Calculated properties

According to r2SCAN, HfCuAgSe₃ (space group No. 63) has a unit cell volume of 496.8 Å³ and a number of atoms in the cell of 24.
At the AM05 level, MgCdS2 (space group P3m1) shows a unit cell volume of 95.68 Å³, a number of formula units Z of 1 and a volume per atom of 23.92 Å³.
According to r²SCAN+SOC, Pt7Cu (space group Fm-3m) has a volume of the unit cell of 476.0 Å³ and a number of atoms in the cell of 32.
According to MS0, Hf3TaCN3 (space group Pmmm) has a unit cell volume (8 atoms) of 90.98 Å³.
At the r²SCAN+D3(BJ) level, Ga₂AlAg₃S₃Se₃ (space group No. 8) shows a volume of the unit cell (Z = 2) of 532.5 Å³.
According to Stillinger-Weber (force field), ordered ZnSe₀.₅Te₀.₅ (space group No. 156) has a unit-cell volume of 102.5 Å³ and a number of atoms in the cell of 4.
At the MACE-MPA-0 (machine-learned potential) level, Co₂MoTi₃ (space group No. 123) shows a unit cell volume of 84.53 Å³ and a number of formula units Z of 1.
According to SevenNet-l3i5 (machine-learned potential), PtAuIn4 (space group R-3m) has a cell volume (hexagonal axes, 18 atoms) of 427.8 Å³.
According to r2SCAN, Cd₂ZnLi₃Rb₃S₆ (space group No. 22) has a volume of the conventional unit cell (Z = 4) of 1407 Å³ and a volume per atom of 23.45 Å³.
According to r2SCAN, tricesium arsenide (space group No. 225) has a unit cell volume (16 atoms) of 693.0 Å³.
According to PET-OMAD-S (machine-learned potential), orthorhombic OsB2 (space group Pmmn) has a unit cell volume of 54.25 Å³ and a number of atoms in the cell of 6.
At the MACE-MPA-0 (machine-learned potential) level, Ir₂Ca₃O₆ (space group No. 167) shows a unit cell volume (hexagonal axes) of 841.9 Å³ and a number of atoms in the cell of 66.
According to r²SCANh, MoTi₇Ca₃₂N₃₂ (space group No. 1) has a cell volume of 1132 Å³ and a number of formula units Z of 1.
According to LDA, L12 scandium trialuminide has a unit cell volume (Z = 1) of 65.79 Å³.
According to r²SCAN+rVV10, Sn₂NiLa (space group No. 63) has a cell volume (16 atoms) of 371.7 Å³ and a volume per atom of 23.23 Å³.
According to r²SCAN+D3(BJ), Ti₂SSeTe₂ (space group No. 156) has a unit cell volume of 286.4 Å³, a number of formula units Z of 2 and a volume per atom of 23.87 Å³.